r2SCAN gives Ca₂ZrRh₃ intermetallic in No. 65 (remark: metallic, and in good metals electrons carry most of the heat) a bulk over shear modulus of 2.41, a longitudinal sound speed of 4.61 km/s, a transverse sound speed of 2.38 km/s, a mean sound speed of 2.67 km/s, a Debye temperature of 298 K and a minimum lattice thermal conductivity of 0.74 W/(m K).
r2SCAN predicts that Sc₃Ru₃GeP₂ in No. 189 (remark: metallic, and in good metals electrons carry most of the heat) has a bulk over shear modulus of 1.82, a longitudinal sound speed of 6.73 km/s, a transverse sound speed of 3.79 km/s, a mean sound speed of 4.22 km/s, a Debye temperature of 505 K and a minimum lattice thermal conductivity of 1.3 W/(m K).
r2SCAN gives strontium yttrium gallium oxide (Sr₆Y₂Ga₄O₁₅) in No. 5 a bulk over shear modulus of 1.94, a longitudinal sound speed of 5.62 km/s, a transverse sound speed of 3.10 km/s, a mean sound speed of 3.46 km/s, a Debye temperature of 418 K and a minimum lattice thermal conductivity of 1.1 W/(m K).
r2SCAN+rVV10 predicts that C₁₂H₁₂CrO₆ in No. 146 has a bulk over shear modulus of 2.01, a longitudinal sound speed of 3.63 km/s, a transverse sound speed of 1.99 km/s, a mean sound speed of 2.22 km/s, a Debye temperature of 311 K and a minimum lattice thermal conductivity of 0.94 W/(m K).
r2SCAN predicts that chromium manganese iron antimonide (CrMnFeSb) in No. 216 (remark: metallic, and in good metals electrons carry most of the heat) has a bulk over shear modulus of 2.03, a longitudinal sound speed of 4.64 km/s, a transverse sound speed of 2.53 km/s, a mean sound speed of 2.82 km/s, a Debye temperature of 343 K and a minimum lattice thermal conductivity of 0.90 W/(m K).
r2SCAN gives Y₂RhIr₃ intermetallic in No. 166 (remark: metallic, and in good metals electrons carry most of the heat) a bulk over shear modulus of 2.36, a longitudinal sound speed of 4.86 km/s, a transverse sound speed of 2.53 km/s, a mean sound speed of 2.83 km/s, a Debye temperature of 323 K and a minimum lattice thermal conductivity of 0.81 W/(m K).
r2SCAN predicts that Mg2TiRh4Ge in P4/mmm (remark: metallic, and in good metals electrons carry most of the heat) has a bulk over shear modulus of 2.29, a longitudinal sound speed of 5.79 km/s, a transverse sound speed of 3.04 km/s, a mean sound speed of 3.40 km/s, a Debye temperature of 418 K and a minimum lattice thermal conductivity of 1.1 W/(m K).
r2SCAN+rVV10 predicts that silver copper aluminum telluride (Ag₂CuAlTe₄) in No. 82 (remark: metallic, and in good metals electrons carry most of the heat) has a bulk over shear modulus of 11.1, a longitudinal sound speed of 3.18 km/s, a transverse sound speed of 0.90 km/s, a mean sound speed of 1.03 km/s, a Debye temperature of 100 K and a minimum lattice thermal conductivity of 0.30 W/(m K).
r2SCAN predicts that K₂Li(NH₂)₃ in No. 84 has a bulk over shear modulus of 1.77, a longitudinal sound speed of 4.60 km/s, a transverse sound speed of 2.61 km/s, a mean sound speed of 2.90 km/s, a Debye temperature of 384 K and a minimum lattice thermal conductivity of 1.1 W/(m K).
r2SCAN predicts that Sr₃PdSn₃ intermetallic in No. 12 (remark: metallic, and in good metals electrons carry most of the heat) has a bulk over shear modulus of 1.77, a longitudinal sound speed of 3.72 km/s, a transverse sound speed of 2.11 km/s, a mean sound speed of 2.35 km/s, a Debye temperature of 223 K and a minimum lattice thermal conductivity of 0.45 W/(m K).
r2SCAN predicts that Hf₂MoIr intermetallic in No. 123 (remark: metallic, and in good metals electrons carry most of the heat) has a bulk over shear modulus of 2.36, a longitudinal sound speed of 4.51 km/s, a transverse sound speed of 2.34 km/s, a mean sound speed of 2.62 km/s, a Debye temperature of 301 K and a minimum lattice thermal conductivity of 0.76 W/(m K).
r2SCAN gives ordered Ba₀.₀₆₂₅Sr₀.₈₇₅Ca₀.₀₆₂₅ in No. 123 (remark: metallic, and in good metals electrons carry most of the heat) a bulk over shear modulus of 2.20, a longitudinal sound speed of 2.54 km/s, a transverse sound speed of 1.35 km/s, a mean sound speed of 1.51 km/s, a Debye temperature of 118 K and a minimum lattice thermal conductivity of 0.20 W/(m K).